DFT results

TiNiPdIn in F-43m / r2SCAN / distance to the convex hull: 72 meV atom⁻¹ / E_coh: 4.42 eV per atom / electronic DOS g(E_F): 0.86 per eV per atom / γ_band: 8.08 mJ/(mol K²) / D_calc: 8.91 g/cm³
Y6Ag5 in #71 / r2SCAN / distance to the convex hull: 70 meV atom⁻¹ / E_coh: 3.78 eV per atom / electronic DOS g(E_F): 0.72 per eV per atom / γ_band: 18.6 mJ/(mol K²) / D_calc: 6.37 g/cm³
cubic BP / r2SCAN / constant-volume heat capacity at 50 K: 0.6 J/(mol K) / constant-volume heat capacity at 100 K: 5.6 J/(mol K) / constant-volume heat capacity at 200 K: 18.6 J/(mol K) / constant-volume heat capacity at 298 K: 28.8 J/(mol K) / constant-volume heat capacity at 600 K: 42.6 J/(mol K) / constant-volume heat capacity at 1000 K: 47.0 J/(mol K) [measured: heat capacity = 29.6 J/(mol K) (300 K)]
Au2InGa2 in #194 / r2SCAN / constant-volume heat capacity at 50 K: 61.0 J/(mol K) / constant-volume heat capacity at 100 K: 99.5 J/(mol K) / constant-volume heat capacity at 200 K: 117.5 J/(mol K) / constant-volume heat capacity at 298 K: 121.5 J/(mol K) / constant-volume heat capacity at 600 K: 124.0 J/(mol K) / constant-volume heat capacity at 1000 K: 124.5 J/(mol K)